{"formula": "MgMoSe4", "sg": "No. 13", "xc": "WC", "volume of the conventional unit cell [Å³]": 275.0, "number of atoms in the cell": 12}
{"formula": "sphalerite-type CdSe", "xc": "SOGGA", "volume of the unit cell (Z = 4) [Å³]": 223.5}
{"formula": "Th3P4-type La3Se4", "xc": "r²SCAN+D3", "unit-cell volume (28 atoms) [Å³]": 740.6}
{"formula": "ZnBi", "sg": "No. 61", "xc": "PBEsol", "volume of the unit cell (Z = 8) [Å³]": 420.4, "volume per atom [Å³]": 26.27}
{"formula": "ZrCuGe", "sg": "P4/nmm", "xc": "r²SCAN", "unit cell volume (6 atoms) [Å³]": 97.64}
{"formula": "CaO2", "sg": "No. 33", "xc": "HSE06", "unit cell volume (12 atoms) [Å³]": 150.7, "volume per atom [Å³]": 12.56}
{"formula": "Ba3ZrO5", "sg": "No. 5", "xc": "r²SCAN", "unit-cell volume [Å³]": 1303, "number of formula units Z": 8}
{"formula": "rosiaite (PbSb2O6)", "xc": "r²SCAN", "unit cell volume [Å³]": 132.5, "number of atoms in the cell": 9}
{"formula": "Ti3CN", "sg": "No. 148", "xc": "PET-OMat-S (machine-learned potential)", "cell volume V (hexagonal axes, Z = 6) [Å³]": 349.4}
{"formula": "Ge2SeS", "sg": "No. 6", "xc": "rev-vdW-DF2", "volume of the conventional unit cell [Å³]": 88.27, "number of formula units Z": 1, "volume per atom [Å³]": 22.07}
{"formula": "Li2HPSe4", "sg": "No. 1", "xc": "PET-OMat-S (machine-learned potential)", "unit-cell volume (8 atoms) [Å³]": 179.7, "volume per atom [Å³]": 22.46}
{"formula": "CaLaTiMoO6", "sg": "Pc", "xc": "r²SCAN", "volume of the unit cell (Z = 2) [Å³]": 243.4}
{"formula": "BaMoO4", "sg": "No. 14", "xc": "r²SCAN+U", "conventional cell volume (48 atoms) [Å³]": 846.7}
{"formula": "Ag2PdCoF7", "sg": "Imma", "xc": "PBE+U", "unit cell volume [Å³]": 635.4, "number of formula units Z": 4, "volume per atom [Å³]": 14.44}
{"formula": "SnGe5C6", "sg": "No. 157", "xc": "LDA", "unit-cell volume [Å³]": 147.4, "number of formula units Z": 1}
{"formula": "FeHfO3", "sg": "R-3", "xc": "PBE", "unit cell volume (hexagonal axes, Z = 6) [Å³]": 356.5, "volume per atom [Å³]": 11.88}
{"formula": "Cu2Co9O11", "sg": "No. 119", "xc": "r²SCAN+U", "volume of the conventional unit cell (Z = 2) [Å³]": 516.1}
{"formula": "NbFeSb", "sg": "F-43m", "xc": "PBEsol", "unit cell volume [Å³]": 204.0, "number of formula units Z": 4}
{"formula": "BiIn3Te6", "sg": "No. 11", "xc": "rVV10", "unit-cell volume [Å³]": 685.6, "number of formula units Z": 2}
{"formula": "Sr2MnReO6", "sg": "No. 14", "xc": "r²SCAN", "unit-cell volume (20 atoms) [Å³]": 251.2, "volume per atom [Å³]": 12.56}
{"formula": "GeSi3C3Sn", "sg": "No. 156", "xc": "rev-vdW-DF2", "unit cell volume (Z = 1) [Å³]": 114.2}
{"formula": "Mn2CoAl", "sg": "No. 216", "xc": "r²SCAN", "unit-cell volume (16 atoms) [Å³]": 198.9}
{"formula": "MnRu3Ga4", "sg": "No. 166", "xc": "r²SCAN", "volume of the unit cell (hexagonal axes) [Å³]": 326.6, "number of atoms in the cell": 24, "volume per atom [Å³]": 13.61}
{"formula": "Pt2Mo-type MoNi2", "xc": "r²SCAN", "cell volume V (Z = 2) [Å³]": 72.06, "volume per atom [Å³]": 12.01}